Mg14Si5O24 in Pbam, no. 55 / PET-MAD-S 1.6+D3(BJ) (machine-learned potential) / cell volume V (Z = 2) 826.5 Å³
CaGe2AsP in P2/m, no. 10 / r²SCAN+rVV10 / cell volume (10 atoms) 213.1 Å³ / volume per atom 21.31 Å³
BaMg3TiN4 in Cm, no. 8 / DFT-r2SCAN / unit cell volume (18 atoms) 250.7 Å³
WMo2Te6 in P-6m2 / r²SCAN+rVV10 / unit cell volume 239.8 Å³ / number of atoms in the cell 9
Li2AuGa in F-43m / optB86b-vdW / volume of the conventional unit cell 237.0 Å³ / number of formula units Z 4
SnGe3HfSiN8 in Pm, no. 6 / DFT-PBE / unit cell volume 192.5 Å³ / number of formula units Z 1
Bi6TeSe5 in P3m1 / PET-OMat-S+D3(BJ) (machine-learned potential) / volume of the unit cell (12 atoms) 359.6 Å³ / volume per atom 29.96 Å³
TaVO4 in P-421m, no. 113 / r²SCAN+rVV10 / unit cell volume (12 atoms) 131.4 Å³ / volume per atom 10.95 Å³
In3Ga2P3As2 in Imm2, no. 44 / PBEsol+D3(BJ) / conventional cell volume (20 atoms) 481.5 Å³
PrYO2F2 in R3m, no. 160 / DFT-PBEsol / unit cell volume (hexagonal axes) 247.1 Å³ / number of atoms in the cell 18
BaSr5SPo3Te2 in Cm, no. 8 / GAM / volume of the conventional unit cell 972.2 Å³ / number of formula units Z 2
CaWO4 in P2/c, no. 13 / DFT-r2SCAN / volume of the unit cell (Z = 2) 152.5 Å³ / volume per atom 12.71 Å³